cubic disodium oxide (Fm-3m) (-3% strain applied along the [001] axis) was studied in DFT (PBEsol), where its lowest zone-centre optic mode frequency (negative when imaginary) equals 237.4 cm^-1, its mean κ_lat (T = 300 K) equals 8.980 W m-1 K-1, its basal-plane (⊥ c) lattice thermal conductivity at room temperature equals 9.350 W m-1 K-1, its κph ∥ c at room temperature equals 8.242 W m-1 K-1 and its average lattice thermal conductivity of the isotopically pure crystal at room temperature equals 8.982 W m-1 K-1.
Within DFT-LDA, zincblende cadmium telluride (F-43m) ((001) in-plane biaxial strain of -1%) is found to have a lowest zone-centre optic mode frequency (negative when imaginary) of 149.5 cm^-1.
Within DFT (PBEsol), fluorite calcium fluoride is found to have a lowest zone-centre optic mode frequency (negative when imaginary) of 252.9 cm^-1, a mean κ_lat (T = 300 K) of 9.376 W m-1 K-1 and an average lattice thermal conductivity of the isotopically pure crystal at room temperature of 9.421 W m-1 K-1. When it is measured, the thermal conductivity is 10 W/(m K) (cubic).
Within r2SCAN meta-GGA, trigonal WMoCSi (P3m1) is found to have a lowest zone-centre optic mode frequency (negative when imaginary) of 168.7 cm^-1, an ab-plane electron-phonon resistivity at room temperature of 31.73 uOhm cm, a c-axis resistivity due to electron-phonon scattering at room temperature of 14.95 uOhm cm, a λe-ph of 0.339 and an average distance an electron travels between collisions at room temperature of 7.383 nm.
Within PET-MAD-S 1.6 (machine-learned potential), cubic LiIn2Ge (Fm-3m) is found to have a lowest zone-centre optic mode frequency (negative when imaginary) of 53.36 cm^-1.
cubic aluminium phosphide (-1.6% strain applied along the [110] axis) was studied in r2SCAN meta-GGA, where its lowest zone-centre optic mode frequency (negative when imaginary) equals 440.4 cm^-1, its average high-frequency dielectric constant equals 7.324 and its n∞ (orientational average) equals 2.706. Experimentally, unstrained AlP (zinc-blende, F-43m) has an electronic permittivity of 7.5. Experimentally, unstrained AlP (zincblende, F-43m) has a refractive index of 3 (298 K).
Within revTPSS, wurtzite AlN (P63mc) is found to have a lowest zone-centre optic mode frequency (negative when imaginary) of 234.6 cm^-1.
tetragonal B2NP (I-42d) was studied in SevenNet-0 (machine-learned potential), where its lowest zone-centre optic mode frequency (negative when imaginary) equals 326.5 cm^-1.
trigonal ordered Cd0.5Hg0.5S (P3m1) (6 GPa) was studied in DFT (PBEsol), where its lowest zone-centre optic mode frequency (negative when imaginary) equals 14.64 cm^-1.
Within DFT (PBEsol), beta-silicon carbide (+0.8% strain applied along the [110] axis) is found to have a lowest zone-centre optic mode frequency (negative when imaginary) of 779.0 cm^-1.
Within EAM (force field), cubic TaWMo2 (Fm-3m) is found to have a lowest zone-centre optic mode frequency (negative when imaginary) of 160.3 cm^-1.
tetragonal ordered Cd0.5Zn0.5S (P-4m2) ((001) in-plane biaxial strain of +1.2%) was studied in PBE+D3(BJ), where its lowest zone-centre optic mode frequency (negative when imaginary) equals 54.65 cm^-1.